Task: estimate the r2SCAN+rVV10 result for C14H7ClN4O5 (P-1).
Answer: cell volume V 648.5 Å³, number of atoms in the cell 62 and volume per atom 10.46 Å³